With r2SCAN meta-GGA, we obtain for Ga2PN [P-4m2] a volume of the unit cell (Z = 1) of 61.96 Å³ and a volume per atom of 15.49 Å³.
With DFT-LDA, we obtain for MgYCu2 [Fm-3m, #225] a volume of the unit cell (Z = 4) of 270.9 Å³ and a volume per atom of 16.93 Å³.
Calculations on SrInBi2 [P4/mmm] with r2SCAN meta-GGA yield a volume of the unit cell (4 atoms) of 125.0 Å³ and a volume per atom of 31.26 Å³.
With PBE+U, we obtain for V4O3F9 [C2, #5] a volume of the unit cell of 441.0 Å³ and a number of atoms in the cell of 32.